Simulation summary

DFT-PBEsol predicts that hexagonal TaReMoP3 (#174) has a formation energy of -0.70 eV/atom.

DFT-r2SCAN gives tetragonal HfNbC2 (#123) (superlattice with 1/1 periodicity) a formation energy of -0.92 eV/atom.

DFT-PBEsol predicts that zincblende TaN (#216) has a formation energy of -0.79 eV/atom. Measurements on TaN (phase not stated) find a formation enthalpy of -252 kJ/mol, or -1.31 eV/atom (298 K).

SCAN predicts that NaCl-type AgI has a formation energy of -0.34 eV/atom. As measured, AgI (phase not stated) has a formation enthalpy of -62.3 kJ/mol (298 K).

DFT-r2SCAN gives hexagonal Al3BC (#194) a formation energy of -0.19 eV/atom.

DFT-HSE06 predicts that monoclinic Sr3Lu8CdO16 (#6) has a formation energy of -3.27 eV/atom.

r2SCAN0 predicts that orthorhombic SiO2 (#43) has a formation energy of -3.09 eV/atom. Experimentally, SiO2 (α-quartz) has a formation enthalpy of -910.7 kJ/mol, or -3.146 eV/atom (298 K, assessed for consistency with phase equilibria).

r2SCAN+rVV10 predicts that orthorhombic Li8BaAu (#38) has a formation energy of -0.13 eV/atom.